{"formula": "CoGeNa₂O₄", "sg": "#7", "xc": "r²SCAN+U and HSE06", "remark": "signs depend on the cell's orientation", "piezoelectric polarisation per unit strain, e31 [C/m²]": -0.08, "piezoelectric polarisation per unit strain, e32 [C/m²]": 0.07, "piezoelectric polarisation per unit strain, e33 [C/m²]": 0.03, "piezoelectric polarisation per unit strain, e35 [C/m²]": -0.27}
{"formula": "Al9Si2O16(BO3)", "sg": "Cm", "xc": "DFT-r2SCAN", "remark": "signs depend on the cell's orientation", "piezoelectric polarisation per unit strain, e31 [C/m²]": -0.47, "piezoelectric polarisation per unit strain, e32 [C/m²]": 0.22, "piezoelectric polarisation per unit strain, e33 [C/m²]": -0.14, "piezoelectric polarisation per unit strain, e35 [C/m²]": -0.17}
{"formula": "Janus SnSeS", "sg": "P3m1", "xc": "r²SCAN+rVV10 and r²SCAN", "remark": "signs depend on the cell's orientation", "piezoelectric polarisation per unit strain, e15 [C/m²]": -0.05, "piezoelectric polarisation per unit strain, e22 [C/m²]": 0.15, "piezoelectric polarisation per unit strain, e31 [C/m²]": 0.00, "piezoelectric polarisation per unit strain, e33 [C/m²]": -0.07}
{"formula": "PSbSnZn", "sg": "#9", "xc": "r²SCAN+rVV10 and r²SCAN", "remark": "signs depend on the cell's orientation", "piezoelectric polarisation per unit strain, e31 [C/m²]": 0.07, "piezoelectric polarisation per unit strain, e32 [C/m²]": -0.05, "piezoelectric polarisation per unit strain, e33 [C/m²]": -0.01, "piezoelectric polarisation per unit strain, e35 [C/m²]": -0.02}
{"formula": "BaBi₂Ga₂O₇", "sg": "#5", "xc": "DFT-r2SCAN", "remark": "signs depend on the cell's orientation", "piezoelectric polarisation per unit strain, e34 [C/m²]": 0.16, "piezoelectric polarisation per unit strain, e36 [C/m²]": 0.09}
{"formula": "Li3VO4·8H2O", "sg": "P1", "xc": "r²SCAN+rVV10 and r²SCAN", "remark": "signs depend on the cell's orientation", "piezoelectric polarisation per unit strain, e11 [C/m²]": 0.13, "piezoelectric polarisation per unit strain, e12 [C/m²]": 0.09, "piezoelectric polarisation per unit strain, e13 [C/m²]": 0.12, "piezoelectric polarisation per unit strain, e14 [C/m²]": -0.02, "piezoelectric polarisation per unit strain, e15 [C/m²]": -0.10, "piezoelectric polarisation per unit strain, e16 [C/m²]": -0.03}
{"formula": "Ba₂HfO₆Ti", "sg": "#99", "xc": "DFT-r2SCAN", "remark": "signs depend on the cell's orientation", "piezoelectric polarisation per unit strain, e15 [C/m²]": 0.81, "piezoelectric polarisation per unit strain, e31 [C/m²]": 0.16, "piezoelectric polarisation per unit strain, e33 [C/m²]": 1.98}
{"formula": "Ca₁₁Mn₂N₁₀", "sg": "#8", "xc": "r²SCAN and HSE06", "remark": "signs depend on the cell's orientation", "piezoelectric polarisation per unit strain, e31 [C/m²]": -0.03, "piezoelectric polarisation per unit strain, e32 [C/m²]": 0.23, "piezoelectric polarisation per unit strain, e33 [C/m²]": 0.05, "piezoelectric polarisation per unit strain, e35 [C/m²]": -0.01}